DFT results

DFT-r2SCAN run on In4As3PS8Se8 [C2] finished: formation energy = -0.33 eV per atom
PET-MAD-S 1.6 (machine-learned potential) run on alpha-ThSi2-type LaGe2 (remark: without LO-TO splitting) finished: maximum zone-center phonon frequency (no LO-TO splitting) = 202 1/cm
r2SCAN with HSE06 band edges run on LiGeBO4 [I-4], Pm on Li's site (remark: further charges may be stable) finished: zero-phonon line for hole capture in charge state 0 = 3.98 eV, Franck-Condon shift dFC for capture of a hole by a center of charge 0 = 1.54 eV, average vibrational quantum for hole capture by a center of charge 0 = 65 meV, lower bound to the Huang-Rhys S factor for hole capture at a centre in charge state 0 = 23.7, classical hole capture barrier (q = 0) = 0.97 eV, luminescence band maximum for radiative capture of a hole by the defect with charge 0 = 2.45 eV
r2SCAN+rVV10 shifted to the HSE06 gap run on FrNa5As2 [Immm] finished: refractive index at 589 nm for light polarized along a = 3.20, index of refraction for b-polarized light (589 nm) = 2.63, index of refraction along c at a wavelength of 589 nm = 3.34
PBEsol on HSE06 bands + SOC run on ordered Sc0.25In0.25Al0.5N [R-3m], -3.6% biaxial strain in the (0001) plane finished: one-third of the trace of the electron mobility tensor at 300 K = 244.2 cm²/(V s), mean electron mobility in the plane of strain at 300 K = 267.6 cm²/(V s), out-of-plane electron mobility at 300 K under in-plane strain = 197.3 cm²/(V s), average hole mobility in the strained plane at 300 K = 89.39 cm²/(V s), hole mobility μ⊥ at 300 K (perpendicular to the strain plane) = 55.35 cm²/(V s)
DFT-r2SCAN run on Rb2Li2PbO4 [C2/m] finished: occupation n_2p per O atom = 5.2, occupied O 2p band center relative to the valence band maximum = -1.11 eV
DFT-HSE06 run on ZnMnO3 [C2/m] finished: calculated bandgap = 3.18 eV
DFT-r2SCAN run on NbPd6Au [P4/mmm] finished: interband contribution to ε2 at 3 eV = 20, interband contribution to ε2 at 5 eV = 6.4
r2SCAN+rVV10 run on NbO2Br [Pnma] finished: hole density-of-states effective mass = 3.5 m0, effective density of states for holes at T = 300 K = 1.7e+20 per cm³, valence-band separation Ev1 − Ev2 = 0.00 eV
r2SCAN+rVV10 run on NaPu4Br10 [I4/m] finished: NN Pu–Br separation = 3.09 Å, NN Na–Br separation = 3.13 Å
DFT-HSE06 run on Sr3TiIrO7 [I4mm] finished: maximum absolute site-projected moment within Ir spheres = 0.48 μB, maximum absolute site-projected moment within O spheres = 0.16 μB
r2SCAN+rVV10 run on Ba2CaAs2 [P21/c] finished: hole eff. mass (19° from [101]) = 2.8 m0, hole eff. mass (9° from [10−1]) = 3.2 m0, hole effective mass along b = 3.8 m0
DFT-r2SCAN run on Ca2BiO4(1 1 1) [Fd-3m], terminated by 1.5 O (out of 4 O) over Bi, from the bulk band edges finished: surface electron affinity = 4.29 eV
sX-LDA run on InAu2Sb(11-20) [P-6m2], 8.6 Å film (remark: doubtful) finished: density of states within about 0.2 eV of the Fermi energy = 0.458 states/eV per atom
r2SCAN+rVV10 run on Hf3SnSe7Te [P3m1], +1.6% biaxial strain in the (0001) plane finished: volume = 26.9 A^3/atom
DFT-r2SCAN run on Ba2AuZn7 [P-4m2] finished: Vzz at the Ba nucleus = -3.00 ×10²¹ V/m², EFG asymmetry parameter η at the Ba site = 0.55, modulus of the barium nuclear quadrupole coupling e²Qq/h = 17.1 MHz, highest NQR transition frequency for Ba = 8.97 MHz